Calculated properties

DFT (r2SCAN) predicts that AuIn3Sn2S8 (R3m) has a mean Bader charge (Au) of 0.24 e, a mean Bader charge (In) of 1.43 e, a mean Bader charge (Sn) of 1.37 e and a mean Bader charge (S) of -0.91 e.

DFT (r2SCAN) predicts that Na₂RbS₃SbSe (#8) (using the CsNa₂SbSeS₃ cell parameters) has a lowest optical phonon at the zone centre (negative if imaginary) of 55.91 cm⁻¹, a mean electronic relative permittivity of 3.612 and a long-wavelength refractive index (mean over directions) of 1.901.

vdW-DF-cx predicts that CuInRu (#129) (remark: doubtful: it includes the strain energy of another functional's geometry) has an energy of formation of 0.09 eV per atom.

DFT (PBEsol) gives the neutral Ga vacancy (site 2 of 2) in Al₄Ga₃N₇ (#12) (42-atom simulation cell, with respect to the elemental phases) (remark: doubtful) a defect formation energy of 4.82 eV.

DFT (r2SCAN) gives Al₂Zr₃ (100) (#136) (t_film = 11.4 Å) a mean distance to the nearest neighbour of 2.790 Å, a distance between the film's outermost nuclei of 10.35 Å and a shortest distance between two atoms of 2.632 Å.

hybrid DFT (HSE06) predicts that Mo₆NbTaTi (100) (#42) (t_film = 9.1 Å) has a calculated band gap of 0.00 eV.

r2SCAN+rVV10 predicts that IrS (210) (#131) (remark: perhaps lowered by a distortion) has a surface energy of 0.80 J/m².

r2SCAN+rVV10 gives Ag₂AlLaS₄ (#23) a bulk modulus of 64 GPa.

r2SCAN+U predicts that Ti3V2W(PO4)6 (R3) has an elastic constant (C15) of -1.9 GPa.

DFT (r2SCAN) gives YSc3Mg4 (P4/mmm) a colour CIELAB (L*) of 80, a colour CIELAB (a*) of -2, a colour CIELAB (b*) of 2 and a colour CIELAB (C*) of 3.

In the lab, MoS2 (P63/mmc) shows a density of 5060 kg/m³, or 5.06 g/cm³ (hexagonal, 298 K). r2SCAN+D4 predicts that molybdenite (MoS₂) (#194) has a density of 4.88 g/cm³ and an energy above competing phases of -255 meV/atom.

DFT (r2SCAN) predicts that BeSiB2N4 (Pc) has a shear modulus of 265 GPa and a Young's modulus of 617 GPa.